LaSc (P4/mmm, No. 123) by DFT-PBEsol -> unit cell volume (2 atoms) 57.31 Å³